DFT results

DFT-r2SCAN predicts that zirconium pentatelluride in Cmcm has a plasma frequency for light polarized along a of 0.91 eV, an intraband plasma frequency for b-axis polarisation of 0.15 eV, a plasma frequency along the c axis of 0.80 eV and a r2SCAN mean in-plane plasma frequency ωp,∥ of 0.856 eV.
r2SCAN+rVV10 gives the Sr-Bi compound SrBi2 in P2_1/m a plasma frequency for light polarized along a of 2.20 eV, an intraband plasma frequency for b-axis polarisation of 2.72 eV, a plasma frequency along the c axis of 1.42 eV and a largest principal value of the plasma frequency tensor of 2.72 eV.
r2SCAN+rVV10 predicts that the Sc-Ir compound Sc3Ir2 in P-3m1 has a plasma frequency for light polarized along a of 3.30 eV, an intraband plasma frequency for b-axis polarisation of 3.30 eV, a plasma frequency along the c axis of 4.68 eV and a largest principal value of the plasma frequency tensor of 4.68 eV.